crystal & symmetry & system & functional & remark & result & measured \\
\hline
ErCoSi2 & Cmcm & - & DFT (r2SCAN) & - & ρ$_{a}$(300 K) 19 μΩ-cm; electrical resistivity along the b axis at 300 K 71 μΩ-cm; resistivity ρ$_{c}$ at T = 300 K 15 μΩ-cm & - \\
Pt(100) on PtIn$_{2}$(111), lattice match 3 & - & - & r²SCAN+rVV10 & - & interfacial work of separation 3.06 J m⁻²; minimum distance across the interface d$_{min}$ 2.53 Å; ΔΦ (Pt relative to PtIn$_{2}$) 1.58 eV & - \\
mullite-type Mn$_{2}$YO$_{5}$ & - & - & DFT (r2SCAN) & without scattering by spins & aa component of the lattice thermal conductivity tensor at 300 K (BTE with r2SCAN force constants) 8.56 W/(m·K); lattice thermal conductivity along the b axis at 300 K (BTE, r2SCAN) 11.99 W/(m·K); lattice thermal conductivity along the c axis at 300 K (BTE, r2SCAN) 14.66 W/(m·K); κ$_{L}$ (avg., isotopically pure, 300 K, r2SCAN-BTE) 11.77 W/(m·K); largest principal value of the r2SCAN BTE lattice thermal conductivity tensor at 300 K 14.66 W/(m·K) & - \\
Be$_{2}$Hg$_{2}$MgTe$_{5}$ & R3m, no. 160 & at 4 GPa & DFT (r2SCAN) & - & computed electronic band gap 1.10 eV & - \\
Rh on an AlN(000-1) substrate & - & - & DFT (r2SCAN) & - & interface energy E$_{int}$ 2.43 J m⁻² & - \\
Pt$_{3}$Pd$_{4}$Mn$_{2}$ & C2/m, no. 12 & - & DFT (r2SCAN) & - & E$_{form}$ -0.36 eV per atom & - \\
NbVCo & Cmcm & wavelength: 555, thickness: 200 & DFT (r2SCAN) & - & minimum plasma frequency over polarization directions 1.91 eV; ratio of the second-largest to the largest principal plasma energy 0.88; reflectance R at λ = 555 nm 60 %; plasmonic figure of merit −ε′/ε″ at 555 nm 0.00; L* value 81.9; a* (redness/greenness) 1 & - \\
AlAu$_{2}$BaSe$_{4}$ & I222, no. 23 & - & r²SCAN+rVV10 & - & Re(ε) at 633 nm 5.7; imaginary permittivity ε″ at 633 nm 2.1 & - \\
Fe$_{6}$MgGe$_{6}$ & P6/mmm, no. 191 & - & DFT (r2SCAN) & - & modulus of rigidity (G) 74.4 GPa; modulus of elasticity in tension 187 GPa; Poisson's ratio (μ) 0.25; crystal density 7.34 g/cm3; bulk modulus B 126 GPa; universal elastic anisotropy index 0.46 & density = 7.3 g/cm³ \\
Bi$_{2}$O$_{2}$S & P-3m1, no. 164 & - & r²SCAN + SOC & - & intrinsic S$_{aa}$(900 K) -354 uV/K; thermoelectric power of the undoped crystal parallel to the c axis at 900 K -324 uV/K & - \\
C$_{2}$H$_{5}$O$_{3}$Re & P2$_{1}$/c, no. 14 & - & r²SCAN+rVV10 & - & E above hull 213 meV atom⁻¹; cohesive energy per atom 4.61 eV per atom; crystal density 3.81 g/cm3; formation energy with SOC -0.634 eV per atom & - \\
I41/amd SrCu2O2(100) on P21/c TaON(100) & - & - & r²SCAN+rVV10 & - & interfacial work of separation 0.965 J m⁻²; minimum distance across the interface d$_{min}$ 1.90 Å; interfacial dipole energy -1.35 eV & - \\
Pm-3m TmAu(110) on P4mm PbTiO3(210), fit 3 & - & - & r²SCAN+rVV10 & this method failed a lab check: work of separation & interfacial work of separation 2.53 J m⁻² & - \\
InMnTlBr$_{6}$ & P-31c, no. 163 & - & r²SCAN+U+rVV10 & - & V$_{zz}$(In) -0.135 ×10²¹ V/m²; asymmetry parameter of the electric field gradient at In 0.02; In quadrupolar coupling magnitude 2.52 MHz; highest-frequency In NQR line 0.420 MHz; V$_{zz}$(Br) -20.8 ×10²¹ V/m²; asymmetry parameter of the electric field gradient at Br 0.94 & - \\
TlFeS2 & C2/m & - & DFT (r2SCAN) & - & elastic constant C$_{46}$ 5.9 GPa & - \\
Zn$_{2}$Sr$_{2}$As$_{3}$ & C2/m, no. 12 & electron carriers & r²SCAN + SOC & The undoped crystal's own electrons and holes change the coefficient by 10 μV/K or more up to 10¹⁹ per cm³ at 600 K and up to 10²⁰ at 900 K, and the second set's often at heavier doping and lower temperature too. Those values hang on the gap, and on giving electrons and holes the same relaxation time. r2SCAN usually makes a gap too narrow. HSE06 gives these bands a gap of 0.65 eV & Seebeck coefficient S at T = 300 K and doping concentration 1e+18 cm⁻³ -422 uV/K; Seebeck coefficient S at T = 300 K and doping concentration 1e+19 cm⁻³ -238 uV/K; Seebeck coefficient S at T = 300 K and doping concentration 1e+20 cm⁻³ -93 uV/K & - \\